GaMo3O6 (P1, #1) by r²SCAN → formation energy per atom -1.9 eV per atom
Hf2Ru5ZnB2 (P4/mbm) by r²SCAN → Hf 5d PDOS at EF (states/eV/Hf atom) 0.41, Ru 4d PDOS at EF (states/eV/Ru atom) 1.03, Zn 3d PDOS at EF (states/eV/Zn atom) 0.067, B 2p PDOS at EF (states/eV/B atom) 0.11
BaPdSi (P213, #198) by r2SCAN+SOC (remark: The undoped crystal's own electrons and holes change the coefficient by 10 μV/K or more up to 10²¹ per cm³ at 300 K, up to 10²¹ at 600 K and up to 10²¹ at 900 K, and the second set's often at heavier doping and lower temperature too. Those values hang on the overlap, and on giving electrons and holes the same relaxation time. HSE06 gives these bands no gap) → intrinsic electrical conductivity divided by the relaxation time at room temperature 100 ×10¹⁸ per Ω m s, intrinsic electrical conductivity divided by the relaxation time at 600 K 100 ×10¹⁸ per Ω m s, intrinsic electrical conductivity divided by the relaxation time at 900 K 100 ×10¹⁸ per Ω m s
NbRu3 (P63/mmc, #194) by r²SCAN → shear modulus 92.4 GPa, Young modulus 250 GPa, Poisson's coefficient ν 0.35, density 11.3 g/cm³, hydrostatic bulk modulus 286 GPa, universal anisotropy factor AU 0.43
C18H10Cl2N2O2 (P-1, #2) by r2SCAN+rVV10 → effective mass mn* for electrons 30° away from [101] 2.6 m₀, effective mass mn* for electrons 32° away from [10−1] 5.3 m₀, electron effective mass at 8° from the normal to the ac plane 14 m₀
cubic KTaO3, neutral H in an interstitial position, 40-atom cell, from the pure elements by r²SCAN (remark: doubtful) → defect formation enthalpy ΔHf 1.4 eV
BaGd2Se4 (Pnma), at 300 K by r2SCAN+rVV10 → median vg of heat-carrying phonons along the direction of lowest κ 1.2 km s⁻¹, median lifetime of phonons carrying heat along the worst-conducting direction 17 ps
Ni2Pd2Pt (Immm, #71) by r²SCAN → lightness in the CIE L*a*b* color space 86, a* coordinate in CIELAB color space 1, colour coordinate b* 4, C* (CIELAB color) 4
Ca2Ni4Ge3P (P4mm, #99) by r²SCAN → density of states at the Fermi energy 0.57 per eV per atom
KCaF3 (Pnma, #62), Nd substitutional on Ca by HSE06 (remark: 4f levels left out) → (+1/0) CTL above the VBM 8.26 eV, (+1/0) CTL below the CBM 0.70 eV, (0/-1) CTL above the VBM 8.62 eV, (0/-1) CTL below the CBM 0.35 eV
Co2Pd2Cu3 (Imm2, #44), +2% uniaxial strain along [100] by HSE06 → density of states within about 0.2 eV of the Fermi energy 0.292 states/eV per atom, spin polarization ratio near the Fermi energy -32.13 %, maximum local spin moment 2.416 Bohr magnetons
Chevrel-phase TlMo6Se8 by r²SCAN → C_abs/V of a small sphere in water (400–700 nm) 6.5 μm²/μm³, C_abs/V of a small sphere in water (700–1350 nm) 3.2 μm²/μm³